- ordered Ba1.5Sr0.5GeO3 [P-3m1, #164], -1% biaxial strain in the (10-10) plane: HSE06 volume per atom 18.5 Å3/atom